Computed values

Q: What does HSE06+BSE give for CuNa2O2Rb in No. 139 (using the CsNa2CuO2 cell parameters)?
A: The ground-state direct-exciton binding energy is 1.574 eV and the lowest dipole-allowed exciton energy is 2.957 eV.

Q: What does r²SCAN give for MgZnGa6 in P4/mmm?
A: The mean Mg Bader volume is 8.8 Å^3, the mean Zn Bader volume is 15.9 Å^3 and the mean Ga Bader volume is 20.7 Å^3.

Q: What does r²SCAN give for Gd4N2Se3 in C2/m?
A: The CBM effective mass is 1.00 m_e.

Q: What does r²SCAN give for La2TiIr3Ge4 in P-4m2?
A: The optical dielectric constant (real part, 633 nm) is 0.48 and the imaginary part of the dielectric constant at a wavelength of 633 nm is 15.

Task: estimate the r2SCAN+U+rVV10 result for Cl5MnSc in No. 15.
Answer: E_above_hull 92 meV per atom and ρ 2.49 g/cm³

Task: estimate the r2SCAN+rVV10 result for Ag3BiSe3 in No. 161.
Answer: principal EFG component Vzz at the Se site 15.4 ×10²¹ V/m² and (Vxx − Vyy)/Vzz at the Se site 0.50

Task: estimate the B3LYP result for zircon-type CrO4Y.
Answer: theoretical band gap 2.39 eV

Task: estimate the r²SCAN result for Ag2CrO5 in C2/c.
Answer: Ag 4d electron count per atom (filled states) 9.4, occupied Ag 4d band center relative to the valence band maximum -3.36 eV, Cr 3d electron count per atom (filled states) 3.9, occupied Cr 3d band center relative to the valence band maximum -4.88 eV, O 2p electron count per atom (filled states) 4.8 and occupied O 2p band center relative to the valence band maximum -3.66 eV